Simulation summary

YRhH3 [Cmcm] was studied in PBEsol, where its magnetic moment equals 0.00 μB per atom. Within r²SCAN+rVV10, PdPt2S6 [P3m1] is found to have a magnetic moment of 0.00 μB per atom. Ga2CrS4 [C2/m] was studied in r²SCAN+rVV10, where its magnetic moment equals 0.00 μB per atom. Within r²SCAN+rVV10, NiB2O4 [No. 15] is found to have a magnetic moment of 0.00 μB per atom. Hg4AgO4I [No. 9] was studied in r²SCAN+rVV10, where its magnetic moment equals 0.00 μB per atom. Within r2SCAN, CaIr2P2 [P3221] is found to have a magnetic moment of 0.00 μB per atom. ordered TlI0.5Br0.5 [No. 225] was studied in HSE06+D3, where its magnetic moment equals 0.00 μB per atom. Within r²SCAN+rVV10, ordered LiBr0.5Cl0.5 [No. 122] is found to have a magnetic moment of 0.00 μB per atom. Within r2SCAN, LiAlO2 [P2/m] is found to have a magnetic moment of 0.00 μB per atom. Within r2SCAN, NaAuC2O6 [No. 67] is found to have a magnetic moment of 0.00 μB per atom. Within PBE, ordered Rb0.75Li0.25Pb [No. 63] is found to have a magnetic moment of 0.00 μB per atom. Hf2ZnB2 [Cmmm] was studied in r2SCAN, where its magnetic moment equals 0.00 μB per atom. Cd3Y [No. 225] was studied in r2SCAN, where its magnetic moment equals 0.00 μB per atom. Within r²SCAN+rVV10, TbKTe2 [No. 166] (remark: 4f moments left out) is found to have a magnetic moment of 0.00 μB per atom. Within r²SCAN+rVV10, Be2KF5 [No. 15] is found to have a magnetic moment of 0.00 μB per atom. Within PBEsol, BaCaAs [I4/mmm] is found to have a magnetic moment of 0.00 μB per atom.